We ran MACE-MPA-0 (machine-learned potential) on trigonal TiCdTeO₆ (P312, trigonal) and found that its cell volume (9 atoms) is 114.4 Å³.
We ran r2SCAN+rVV10 on monoclinic Bi₂Sb₂TeSe₅ (P2/m, monoclinic) and found that its cell volume (10 atoms) is 291.0 Å³.
We ran DFT (PBEsol) on TiMo (R-3m) and found that its cell volume (hexagonal axes, 6 atoms) is 94.17 Å³.
We ran MACE-MPA-0 (machine-learned potential) on rhombohedral TiKPBr (R3m, rhombohedral) and found that its cell volume (hexagonal axes) is 301.5 Å³, its number of atoms in the cell is 12 and its volume per atom is 25.12 Å³.
We ran r2SCAN+rVV10 on Ba2SnS4 (Pna21) and found that its cell volume (56 atoms) is 1663 Å³.
We ran rev-vdW-DF2 on Pt3PdS8 (R-3m) and found that its cell volume (hexagonal axes, 36 atoms) is 711.8 Å³.
We ran r2SCAN meta-GGA on tetragonal Ruddlesden-Popper Hf₂Sr₃O₇ and found that its cell volume (24 atoms) is 352.8 Å³.
We ran r2SCAN+rVV10 on Ba2HfTe4 (Cmmm) and found that its cell volume is 612.1 Å³, its number of atoms in the cell is 14 and its volume per atom is 43.72 Å³.
We ran r2SCAN meta-GGA on trigonal Mg₃STe₂ (P3m1, trigonal) and found that its cell volume is 356.3 Å³ and its number of atoms in the cell is 12.
When trigonal Cd₃Hg₂MgS₃Te₃ (P31m, trigonal) is calculated with DFT (PBEsol), the cell volume is 350.0 Å³ and the number of formula units Z is 1.
When tetragonal ZnNi₉Sb₂ (P4/mmm, tetragonal) is calculated with r2SCAN meta-GGA, the cell volume (12 atoms) is 144.5 Å³.
When Pd3Se2 (R32) is calculated with DFT (PBEsol), the cell volume (hexagonal axes) is 275.0 Å³ and the number of atoms in the cell is 15.
We ran DFT (PBEsol) on orthorhombic Ni₈TiZr₃ (Immm, orthorhombic) and found that its cell volume is 322.9 Å³, its number of formula units Z is 2 and its volume per atom is 13.45 Å³.
When MgAg2SiSSe3 (Cm) is calculated with SevenNet-0+D3(BJ) (machine-learned potential), the cell volume (16 atoms) is 381.6 Å³ and the volume per atom is 23.85 Å³.
We ran SevenNet-l3i5 (machine-learned potential) on orthorhombic Ca₃PAs (Pmm2, orthorhombic) and found that its cell volume (5 atoms) is 163.0 Å³.
We ran r2SCAN meta-GGA on Zr5AgPb3 (P63/mcm) and found that its cell volume (18 atoms) is 404.1 Å³ and its volume per atom is 22.45 Å³.
We ran DFT (PBEsol) on BeAg2SiS4 (I-4) and found that its cell volume (16 atoms) is 296.8 Å³.
When tetragonal LaC₂ is calculated with PET-OMat-S (machine-learned potential), the cell volume is 102.6 Å³ and the number of formula units Z is 2.
We ran r2SCAN+rVV10 on hexagonal InYSeS (P6̄m2, hexagonal) and found that its cell volume is 212.6 Å³ and its number of atoms in the cell is 8.
We ran r2SCAN meta-GGA on tetragonal Pt₈Re (I4/mmm, tetragonal) and found that its cell volume is 273.4 Å³, its number of atoms in the cell is 18 and its volume per atom is 15.19 Å³.
When orthorhombic Mo₂C is calculated with r2SCAN0, the cell volume (Z = 4) is 145.4 Å³.
We ran DFT (PBEsol) on Ga4Sb3P (P-43m) and found that its cell volume is 209.8 Å³ and its number of formula units Z is 1.
We ran vdW-DF-cx on MgTi2S4 (P3m1) and found that its cell volume (Z = 1) is 122.1 Å³ and its volume per atom is 17.44 Å³.
When AlHfNbO6 (P42nm) is calculated with MACE-MPA-0 (machine-learned potential), the cell volume is 204.3 Å³ and the number of formula units Z is 2.
When trigonal SnAgKBr₆ (P3̄1c, trigonal) is calculated with r2SCAN+rVV10, the cell volume is 594.9 Å³ and the number of formula units Z is 2.
We ran r2SCAN+rVV10+SOC on monoclinic MoNbHf₄C₆ (C2/m, monoclinic) and found that its cell volume is 282.3 Å³ and its number of formula units Z is 2.
We ran r2SCAN meta-GGA on tetragonal Cr₂La₂CSi₂ (I4/mmm, tetragonal) and found that its cell volume is 263.7 Å³ and its number of atoms in the cell is 14.
When cubic MgH₂ (Fm3̄m, cubic) is calculated with DFT (PBEsol), the cell volume (12 atoms) is 105.3 Å³.
When TiAuGa (F-43m) is calculated with DFT (PBEsol), the cell volume (12 atoms) is 217.9 Å³ and the volume per atom is 18.16 Å³.
When Mn2FePt8 (C2/m) is calculated with r2SCAN meta-GGA, the cell volume (Z = 2) is 327.6 Å³ and the volume per atom is 14.89 Å³.
When orthorhombic GaPdY (Pnma, orthorhombic) is calculated with r2SCAN meta-GGA, the cell volume (12 atoms) is 235.2 Å³.
We ran DFT (PBE) on monoclinic TaTmSr₂O₆ (P2₁/c, monoclinic) and found that its cell volume (20 atoms) is 282.4 Å³.